Calculated properties

When a vacant scandium site in zircon-type ScVO₄ (I4₁/amd, No. 141) is calculated with r²SCAN with HSE06 band edges, the zero-phonon line energy E_ZPL for capture of an electron by the defect with charge +1 is 2.66 eV and the classical barrier height Eb for radiationless electron capture at defect charge +1 is 0.01 eV.

When S on F's site in rutile ZnF2 (P42/mnm) is calculated with r²SCAN with HSE06 band edges (remark: further charges may be stable), the E_ZPL (hole capture, initial charge -1) is 3.66 eV, the E_rel (h⁺ capture at q = -1) is 1.68 eV, the ⟨ħω⟩ (h⁺ capture, initial q = -1) is 30 meV, the lower limit of the Huang-Rhys parameter for hole capture at q = -1 is 56.0, the classical barrier for nonradiative hole capture in charge state -1 is 0.58 eV and the photoluminescence peak energy for radiative recombination of a valence-band hole with the defect in charge state -1 is 1.98 eV.

We ran r²SCAN+rVV10 with HSE06 band edges on substitutional iron on the magnesium site in BaMg₂Bi₂ (P3̄m1, No. 164) and found that its E_ZPL (hole capture, initial charge -1) is 0.87 eV, its E_rel (h⁺ capture at q = -1) is 0.15 eV, its ⟨ħω⟩ (h⁺ capture, initial q = -1) is 18 meV, its lower limit of the Huang-Rhys parameter for hole capture at q = -1 is 8.7, its classical barrier for nonradiative hole capture in charge state -1 is 0.82 eV and its photoluminescence peak energy for radiative recombination of a valence-band hole with the defect in charge state -1 is 0.71 eV.

When substitutional chromium on the gallium site in β-Ga₂O₃ (C2/m, No. 12) (site 4i at 0.34 0 0.19) is calculated with r²SCAN with HSE06 band edges, the zero-phonon line energy E_ZPL for capture of an electron by the defect with charge +1 is 2.51 eV, the Franck–Condon shift for electron capture at charge +1 is 0.83 eV, the mean phonon energy Eph for capture of an electron by the +1 charge state is 81 meV, the Huang–Rhys factor (lower bound) for electron capture in the +1 charge state is 10.1, the classical barrier height Eb for radiationless electron capture at defect charge +1 is 0.86 eV and the Eem (radiative e⁻ capture, initial charge +1) is 1.68 eV.

We ran r²SCAN with HSE06 band edges on a vacant oxygen site in monoclinic AlNbO₄ (C2/m, No. 12) (site 4i at 0.14 0 0.03) and found that its E_ZPL (hole capture, initial charge +1) is 3.87 eV, its E_rel (h⁺ capture at q = +1) is 1.53 eV, its ⟨ħω⟩ (h⁺ capture, initial q = +1) is 54 meV, its lower limit of the Huang-Rhys parameter for hole capture at q = +1 is 28.1 and its photoluminescence peak energy for radiative recombination of a valence-band hole with the defect in charge state +1 is 2.34 eV.

We ran r²SCAN+rVV10 with HSE06 band edges on an arsenic-on-indium antisite defect in InAsS₃ (Pnma, No. 62) (remark: further charges may be stable) and found that its zero-phonon line energy E_ZPL for capture of an electron by the defect with charge +1 is 1.10 eV, its Franck–Condon shift for electron capture at charge +1 is 0.35 eV, its mean phonon energy Eph for capture of an electron by the +1 charge state is 32 meV, its Huang–Rhys factor (lower bound) for electron capture in the +1 charge state is 11.0, its classical barrier height Eb for radiationless electron capture at defect charge +1 is 0.39 eV and its Eem (radiative e⁻ capture, initial charge +1) is 0.74 eV.

We ran r²SCAN+rVV10 with HSE06 band edges on S on Hg's site in MgHg2S3 (Imm2) (remark: further charges may be stable) and found that its zero-phonon line energy E_ZPL for capture of an electron by the defect with charge +1 is 0.79 eV, its Franck–Condon shift for electron capture at charge +1 is 0.54 eV, its mean phonon energy Eph for capture of an electron by the +1 charge state is 24 meV and its classical barrier height Eb for radiationless electron capture at defect charge +1 is 0.03 eV.

We ran r²SCAN with HSE06 band edges on interstitial sulfur in rock salt MgS (Fm3̄m, No. 225) and found that its zero-phonon line energy E_ZPL for capture of an electron by the defect with charge +1 is 2.86 eV, its Franck–Condon shift for electron capture at charge +1 is 0.64 eV, its Eem (radiative e⁻ capture, initial charge +1) is 2.22 eV and its photoluminescence linewidth at room temperature for recombination of a conduction-band electron with the defect in charge state +1 is 0.47 eV.

We ran r²SCAN with HSE06 band edges on Zr on Sc's site in Y3ScO6 (R-3) (site 3b at 0 0 0.5) and found that its E_ZPL (hole capture, initial charge 0) is 5.24 eV, its E_rel (h⁺ capture at q = 0) is 1.46 eV, its ⟨ħω⟩ (h⁺ capture, initial q = 0) is 52 meV, its lower limit of the Huang-Rhys parameter for hole capture at q = 0 is 28.3 and its photoluminescence peak energy for radiative recombination of a valence-band hole with the defect in charge state 0 is 3.78 eV.

When Sc vacancy in zircon-type ScPO4 (I41/amd) is calculated with r²SCAN with HSE06 band edges, the zero-phonon line energy E_ZPL for capture of an electron by the defect with charge -2 is 4.58 eV, the Franck–Condon shift for electron capture at charge -2 is 1.27 eV, the mean phonon energy Eph for capture of an electron by the -2 charge state is 82 meV, the Huang–Rhys factor (lower bound) for electron capture in the -2 charge state is 15.4, the classical barrier height Eb for radiationless electron capture at defect charge -2 is 2.16 eV and the Eem (radiative e⁻ capture, initial charge -2) is 3.31 eV.

We ran r²SCAN with HSE06 band edges on substitutional fluorine on the oxygen site in xenotime YPO₄ (I4₁/amd, No. 141) and found that its E_ZPL (hole capture, initial charge -1) is 4.43 eV, its E_rel (h⁺ capture at q = -1) is 2.08 eV, its ⟨ħω⟩ (h⁺ capture, initial q = -1) is 69 meV, its classical barrier for nonradiative hole capture in charge state -1 is 0.67 eV, its photoluminescence peak energy for radiative recombination of a valence-band hole with the defect in charge state -1 is 2.35 eV and its emission bandwidth at room temperature for hole capture by a center of charge -1 is 0.96 eV.

When hydrogen at an interstitial site in K₂UO₄ (I4/mmm, No. 139) is calculated with r²SCAN with HSE06 band edges, the E_ZPL (hole capture, initial charge 0) is 2.45 eV, the E_rel (h⁺ capture at q = 0) is 0.84 eV, the ⟨ħω⟩ (h⁺ capture, initial q = 0) is 85 meV, the lower limit of the Huang-Rhys parameter for hole capture at q = 0 is 9.9, the classical barrier for nonradiative hole capture in charge state 0 is 0.77 eV and the photoluminescence peak energy for radiative recombination of a valence-band hole with the defect in charge state 0 is 1.61 eV.

When substitutional nickel on the lithium site in LiInSe₂ (Pna2₁, No. 33) is calculated with r²SCAN+rVV10 with HSE06 band edges (remark: further charges may be stable), the E_ZPL (hole capture, initial charge 0) is 1.44 eV, the E_rel (h⁺ capture at q = 0) is 0.22 eV, the ⟨ħω⟩ (h⁺ capture, initial q = 0) is 22 meV, the lower limit of the Huang-Rhys parameter for hole capture at q = 0 is 10.0, the classical barrier for nonradiative hole capture in charge state 0 is 1.68 eV and the photoluminescence peak energy for radiative recombination of a valence-band hole with the defect in charge state 0 is 1.22 eV.

We ran r²SCAN+rVV10 with HSE06 band edges on a tellurium-on-zinc antisite defect in ordered ZnTe₀.₅Se₀.₅ (I4̄2d, No. 122) and found that its E_ZPL (hole capture, initial charge -1) is 1.52 eV, its E_rel (h⁺ capture at q = -1) is 0.71 eV, its ⟨ħω⟩ (h⁺ capture, initial q = -1) is 12 meV, its lower limit of the Huang-Rhys parameter for hole capture at q = -1 is 60.2, its classical barrier for nonradiative hole capture in charge state -1 is 0.23 eV and its photoluminescence peak energy for radiative recombination of a valence-band hole with the defect in charge state -1 is 0.81 eV.

When Al on Zn's site in Rb2Zn2AsP (P-6m2) (site 1f at 2/3 1/3 0.5) is calculated with r²SCAN+rVV10 with HSE06 band edges, the E_ZPL (hole capture, initial charge 0) is 0.93 eV, the E_rel (h⁺ capture at q = 0) is 0.44 eV, the ⟨ħω⟩ (h⁺ capture, initial q = 0) is 25 meV, the lower limit of the Huang-Rhys parameter for hole capture at q = 0 is 17.1, the classical barrier for nonradiative hole capture in charge state 0 is 0.14 eV and the photoluminescence peak energy for radiative recombination of a valence-band hole with the defect in charge state 0 is 0.49 eV.

When an indium-on-phosphorus antisite defect in Ca₃InP₃ (Pnma, No. 62) (site 4c at 0.05 0.25 0.37) is calculated with r²SCAN with HSE06 band edges, the zero-phonon line energy E_ZPL for capture of an electron by the defect with charge 0 is 1.01 eV, the Franck–Condon shift for electron capture at charge 0 is 0.29 eV, the mean phonon energy Eph for capture of an electron by the 0 charge state is 26 meV, the Huang–Rhys factor (lower bound) for electron capture in the 0 charge state is 11.4, the classical barrier height Eb for radiationless electron capture at defect charge 0 is 0.44 eV and the Eem (radiative e⁻ capture, initial charge 0) is 0.72 eV.

We ran r²SCAN with HSE06 band edges on substitutional carbon on the oxygen site in CaH₂P₂O₇ (C2/c, No. 15) (site 4e at 0 0.53 0.25) (remark: further charges may be stable) and found that its zero-phonon line energy E_ZPL for capture of an electron by the defect with charge 0 is 4.54 eV, its Franck–Condon shift for electron capture at charge 0 is 2.46 eV, its mean phonon energy Eph for capture of an electron by the 0 charge state is 80 meV, its Huang–Rhys factor (lower bound) for electron capture in the 0 charge state is 30.6 and its Eem (radiative e⁻ capture, initial charge 0) is 2.09 eV.

When a substitutional sodium impurity in diamond cubic Si is calculated with r²SCAN with HSE06 band edges, the zero-phonon line energy E_ZPL for capture of an electron by the defect with charge +1 is 0.67 eV, the Franck–Condon shift for electron capture at charge +1 is 0.05 eV, the Eem (radiative e⁻ capture, initial charge +1) is 0.61 eV and the photoluminescence linewidth at room temperature for recombination of a conduction-band electron with the defect in charge state +1 is 0.12 eV.

When substitutional silicon on the nitrogen site in Sn₂O(CN₂) (Pccn, No. 56) is calculated with r²SCAN with HSE06 band edges, the zero-phonon line energy E_ZPL for capture of an electron by the defect with charge 0 is 1.13 eV, the Franck–Condon shift for electron capture at charge 0 is 0.53 eV, the mean phonon energy Eph for capture of an electron by the 0 charge state is 52 meV, the Huang–Rhys factor (lower bound) for electron capture in the 0 charge state is 10.1, the classical barrier height Eb for radiationless electron capture at defect charge 0 is 0.17 eV and the Eem (radiative e⁻ capture, initial charge 0) is 0.60 eV.

We ran r²SCAN with HSE06 band edges on Fe on Zn's site in BaZn2O3 (Immm) and found that its zero-phonon line energy E_ZPL for capture of an electron by the defect with charge +2 is 2.28 eV, its Franck–Condon shift for electron capture at charge +2 is 1.03 eV, its mean phonon energy Eph for capture of an electron by the +2 charge state is 69 meV, its Huang–Rhys factor (lower bound) for electron capture in the +2 charge state is 15.0, its classical barrier height Eb for radiationless electron capture at defect charge +2 is 0.38 eV and its Eem (radiative e⁻ capture, initial charge +2) is 1.25 eV.

We ran r²SCAN+rVV10 with HSE06 band edges on Sb vacancy in Sr2MgSb2 (Cmc21) (site 4a at 0 0.44 0.79) and found that its zero-phonon line energy E_ZPL for capture of an electron by the defect with charge +2 is 0.90 eV, its Franck–Condon shift for electron capture at charge +2 is 0.31 eV, its mean phonon energy Eph for capture of an electron by the +2 charge state is 17 meV, its Huang–Rhys factor (lower bound) for electron capture in the +2 charge state is 18.3, its classical barrier height Eb for radiationless electron capture at defect charge +2 is 0.27 eV and its Eem (radiative e⁻ capture, initial charge +2) is 0.59 eV.

We ran r²SCAN with HSE06 band edges on substitutional lithium on the silicon site in 3C-SiC (F4̄3m, No. 216) (remark: further charges may be stable) and found that its E_ZPL (hole capture, initial charge -1) is 1.42 eV, its E_rel (h⁺ capture at q = -1) is 0.35 eV, its ⟨ħω⟩ (h⁺ capture, initial q = -1) is 71 meV, its lower limit of the Huang-Rhys parameter for hole capture at q = -1 is 4.9, its classical barrier for nonradiative hole capture in charge state -1 is 0.81 eV and its photoluminescence peak energy for radiative recombination of a valence-band hole with the defect in charge state -1 is 1.07 eV.

We ran HSE on Ru on Y's site in YAG (Y3Al5O12) (Ia-3d) and found that its E_ZPL (hole capture, initial charge -1) is 3.75 eV, its E_rel (h⁺ capture at q = -1) is 1.35 eV, its ⟨ħω⟩ (h⁺ capture, initial q = -1) is 55 meV, its lower limit of the Huang-Rhys parameter for hole capture at q = -1 is 24.6, its classical barrier for nonradiative hole capture in charge state -1 is 1.06 eV and its photoluminescence peak energy for radiative recombination of a valence-band hole with the defect in charge state -1 is 2.40 eV.

When tantalum at an interstitial site in cubic Sc₂O₃ (Ia3̄, No. 206) is calculated with r²SCAN with HSE06 band edges, the zero-phonon line energy E_ZPL for capture of an electron by the defect with charge +5 is 3.16 eV, the Franck–Condon shift for electron capture at charge +5 is 0.96 eV, the mean phonon energy Eph for capture of an electron by the +5 charge state is 62 meV, the Huang–Rhys factor (lower bound) for electron capture in the +5 charge state is 15.5, the classical barrier height Eb for radiationless electron capture at defect charge +5 is 1.25 eV and the Eem (radiative e⁻ capture, initial charge +5) is 2.19 eV.